C₃NTi₄ (Pm3̄m, cubic), interstitial P by r²SCAN (remark: sensitive to the k-mesh) -> binding energy of an extra phosphorus atom to the host lattice -5.68 eV